Simulation summary

We ran HSE06 on the barium palladium titanium oxide BaPd3Ti4O12 (No. 197) and found that its computed band gap is 1.99 eV.

We ran r2SCAN on melilite-type Y2Be2GeO7 (calculated at 600 K) and found that its lattice thermal conductivity along the a axis is 2.9 W m-1 K-1, its κL,b is 2.9 W m-1 K-1 and its κph ∥ c is 3.0 W m-1 K-1.

We ran r2SCAN on YFeNi (Imma) and found that its worst-axis resistivity scaling figure of merit ρ0 × λ is 15.3 ×10⁻¹⁶ Ω m² and its charge-current spin polarization Pj is 18 %.

We ran r2SCAN on a (10-11)-oriented surface of nickel niobium selenide NiNb3Se6 (No. 182) (outermost layer Se, subsurface Se, Nb, Se, Se, Nb, Se, Se, Nb, Se and Ni and, on the other side, outermost layer Nb, subsurface Se, Se, Nb, Se and Ni) and found that its average surface energy is 1.07 J/m^2 and its average tensile surface stress (τ11 + τ22)/2 is 0.5 N/m.

We ran r²SCAN+rVV10 with HSE06 band edges on a monoclinic As2Te3(001)/tetragonal Si3Ge(110) [diamond structure (100)] stack and found that its valence band offset (film relative to the substrate) is 0.45 eV and its conduction band offset (film relative to the substrate) is 0.29 eV.

When the rubidium thallium indium oxide Rb3Tl2InO6 (No. 12) is calculated with r2SCAN, the formation enthalpy is -1.33 eV per atom.

We ran r²SCAN+rVV10 on Fr2NaCmBr6 (Fm-3m) and found that its total magnetization is 7 μB per formula unit and its saturation magnetisation μ_0M_s is 0.22 T.

When the strontium lead sulfide Sr2PbS3 (No. 71) is calculated with optB88-vdW (remark: doubtful: it includes the strain energy of another functional's geometry), the formation enthalpy is -1.87 eV per atom.

We ran r2SCAN on the hafnium copper gallium carbide Hf4CuGaC2 (No. 187) and found that its electronic density of states N(EF) with SO coupling is 0.48 per eV per atom.

When zinc-blende ZnTe(110)/cubic CuI(110) is calculated with r²SCAN+rVV10, the interfacial separation energy per unit area is 0.70 J/m^2, the d_min across the interface is 2.51 Å and the interface dipole Δ is 0.01 eV.

We ran PBEsol on a (100)-oriented surface of cesium copper manganese chloride Cs2CuMnCl6 (No. 139) (d_slab = 14.4 Å) and found that its net spin moment is 0.40 μB/atom.

We ran r2SCAN on intermetallic Hf2Pd4In3 (No. 164) and found that its interband contribution to ε2 at 3 eV is 14 and its interband contribution to ε2 at 5 eV is 11.

We ran r²SCAN+rVV10 on rhombohedral RbHoS2(10-14)/rhombohedral InBO3(10-11) and found that its work of separation (WoS) is 0.929 J/m^2, its minimum atom–atom distance between film and substrate is 2.29 Å and its interface dipole Δ is -0.701 eV.

We ran r²SCAN+rVV10 with HSE06 band edges on P3121 GeO2(10-10) on Pnma LaGaO3(110) and found that its valence band offset (film relative to the substrate) is -1.31 eV and its conduction band offset (film relative to the substrate) is -1.38 eV.

We ran r2SCAN on chromium(III) nitride (CrN) (No. 59) (remark: metallic, and in good metals electrons carry most of the heat) and found that its ratio of bulk modulus to shear modulus is 2.32, its longitudinal sound velocity vL is 6.76 km/s, its shear wave velocity is 3.54 km/s, its average elastic wave velocity vm is 3.96 km/s, its Debye temperature TD is 527 K and its κ_min is 1.5 W m-1 K-1.

When the magnesium mercury cadmium telluride MgHg2CdTe4 (No. 121) is calculated with r²SCAN+rVV10, the ratio of bulk modulus to shear modulus is 3.16, the longitudinal sound velocity vL is 3.06 km/s, the shear wave velocity is 1.44 km/s, the average elastic wave velocity vm is 1.62 km/s, the Debye temperature TD is 149 K and the κ_min is 0.31 W m-1 K-1.

When Al on Zr's site in reidite (ZrSiO4) (I41/a) (in the growth that favours it most) is calculated with r²SCAN with HSE06 band edges (remark: further charges may be stable), the E_form at the VBM (q = +1) is 3.18 eV, the E_form at the VBM (q = 0) is 3.65 eV and the E_form at the VBM (q = -1) is 4.91 eV.

We ran HSE06 on the barium lanthanum gallium oxide BaLaGaO4 (No. 19) and found that its net spin moment is 0.00 μB/atom.

We ran PBEsol on a (041)-oriented surface of scandium phosphide Sc3P (No. 63) and found that its surface energy σ is 1.45 J/m^2.

When hexagonal AuSn(10-11)/cubic GaN(100) is calculated with r²SCAN+rVV10 (remark: this method failed a lab check: work of separation), the work of separation (WoS) is 2.91 J/m^2.

When the palladium platinum antimonide PdPt3Sb2 (No. 12) is calculated with r2SCAN, the hyperbolic bandwidth is 0.00 eV and the mean imaginary part of the interband dielectric function from 800 to 2500 nm is 48.

We ran HSE06 on the point defect Gd_Zr in zirconium nitride bromide (ZrNBr) (No. 166) (remark: 4f levels left out) and found that its trap level Et − Ev (+/0) is 0.05 eV, its trap depth Ec − Et (+/0) is 2.31 eV, its trap level Et − Ev (0/−) is 0.12 eV and its trap depth Ec − Et (0/−) is 2.25 eV.

We ran r2SCAN on a (101)-oriented surface of manganese cobalt silicide Mn3Co4Si (No. 139) (outermost layer a half layer of Mn, subsurface Co, Mn, Co and Si) and found that its perpendicular relaxation of the outermost manganese atoms away from the slab's central plane is 0.06 Å.

We ran r2SCAN on intermetallic La2Mg6Ga3 (No. 189) and found that its interband contribution to ε2 at 3 eV is 13 and its interband contribution to ε2 at 5 eV is 4.5.

When intermetallic Ti2AuZn (No. 139) is calculated with PET-OMat-S (machine-learned potential), the formation enthalpy is -0.31 eV per atom.

We ran LDA on CoB (P63/mmc) (on the lattice of IrB) (remark: doubtful) and found that its N(E) within ~0.2 eV of EF is 0.320 states/eV per atom, its average electron speed at the Fermi level is 3.504 10⁵ m/s and its maximum local spin moment is 0.000 μ_B.

When the neutral point defect V_Ga (10-fold site) in intermetallic BaZn2Ga6 (No. 123) (periodic cell with 36 atoms) is calculated with r2SCAN, the N(E) within ~0.4 eV of EF is 0.331 states/eV per atom.

When NaRuO(AsO4) (No. 15) is calculated with r2SCAN, the electron effective mass in a direction tilted 2 degrees from the c axis is 0.39 m₀, the electron effective mass at 2° from the normal to the bc plane is 2.5 m₀ and the electron effective mass along b is 3.6 m₀.

When the point defect In_Cd in cadmium zinc oxide Cd2ZnO3 (No. 44) (at the defect's most favorable μ limit) is calculated with r²SCAN with HSE06 band edges (remark: further charges may be stable; Its formation energy is below zero at every Fermi level, so either the crystal takes up this defect in bulk, or a competing phase that would limit it isn't listed), the E_form at the VBM (q = +1) is -2.01 eV and the E_form at the VBM (q = 0) is -0.77 eV.

We ran PBEsol+DMFT on Fe4Al3 (I4/mmm) (+1.5% uniaxial strain along [001]) and found that its largest lasting magnetic moment of any d shell in the paramagnetic regime is 1.544 μ_B, its instantaneous d-shell moment (maximum over sites) is 2.204 μ_B and its quasiparticle mass renormalization is 3.671.

When Hf6BAs2 (No. 189) is calculated with r2SCAN, the electric field gradient Vzz at B is -1.02 ×10²¹ V/m², the EFG asymmetry (B) is 0.00, the abs(CQ) for B is 1.00 MHz, the highest ν_NQR(B) is 0.502 MHz, the electric field gradient Vzz at As is -1.75 ×10²¹ V/m² and the EFG asymmetry (As) is 0.00.

When C5H5BrClN (No. 29) (external pressure of 1 GPa) is calculated with r²SCAN+D3(BJ), the electron effective mass is 2.91 m₀.